Computed values

DFT (r2SCAN) run on Ni3MnMg2 [R-3m, rhombohedral] finished: bulk modulus B = 115 GPa
hybrid DFT (HSE06) run on In7Ga5S18 [Cm] finished: calculated lowest direct bandgap = 2.69 eV
DFT (r2SCAN) run on Sn2AgLa3 [Pnma, orthorhombic] finished: DOS at the Fermi level (SOC included) = 0.42 per eV per atom
r²SCAN with HSE06 band edges run on Sr2(CN2)Cl2 [C2/m], O on N's site (remark: further charges may be stable) finished: zero-phonon line energy E_ZPL for capture of a hole by the defect with charge 0 = 3.69 eV, dFC (hole capture, initial charge state 0) = 2.46 eV, mean energy of the phonons coupled to hole capture by a centre of charge 0 = 84 meV, lower bound on the electron–phonon coupling strength (Huang–Rhys S) for hole capture at defect charge 0 = 29.4, classical NMP hole-capture barrier (initial charge state 0) = 0.15 eV, emission peak energy for radiative hole capture in charge state 0 = 1.23 eV